Calculated properties

Task: estimate the r2SCAN+rVV10 result for PbSb2O6-type CaSb2O6 (space group P-31m).
Answer: volume of the unit cell (Z = 1) 118.8 Å³

Task: estimate the HSE06 hybrid DFT result for tetragonal ScGeTaO6 (space group No. 102).
Answer: volume of the unit cell 196.7 Å³ and number of atoms in the cell 18

Q: What does mBEEF give for tetragonal Mn2FePb (space group No. 123) (remark: doubtful)?
A: The volume of the unit cell (Z = 1) is 67.44 Å³.

Q: What does HSE06 hybrid DFT give for tetragonal potassium hexafluorotantalate (space group No. 132)?
A: The volume of the unit cell (16 atoms) is 281.8 Å³ and the volume per atom is 17.61 Å³.

Task: estimate the DFT (PBEsol) result for cubic NaRa2O6Br (space group No. 225).
Answer: volume of the unit cell (40 atoms) 573.3 Å³

Q: What does MACE-MPA-0+D3(BJ) (machine-learned potential) give for orthorhombic Pb2TiHfO6 (space group No. 38)?
A: The volume of the unit cell is 271.1 Å³ and the number of formula units Z is 2.

Task: estimate the DFT (PBEsol) result for orthorhombic TaMo2Pt (space group No. 40).
Answer: volume of the unit cell (Z = 4) 252.9 Å³ and volume per atom 15.81 Å³

Q: What does vdW-DF3-opt2 give for rhombohedral GaAl6As7 (space group No. 160)?
A: The volume of the unit cell (hexagonal axes) is 967.3 Å³ and the number of atoms in the cell is 42.